With r2SCAN, we obtain for Li2CuSbS4 (Pc) (+2% biaxial strain in the (001) plane) a largest S–ligand distance in the first coordination shell of 2.504 Å and a lattice strain perpendicular to the (001) planes of -1.629 %.
Calculations on triclinic Bi2 S6 Sb1 Sc1 (P1) (uniaxial [001] strain of -2.4%) with r2SCAN yield a largest S–ligand distance in the first coordination shell of 3.237 Å and an avg. transverse strain εT of 0.775 %.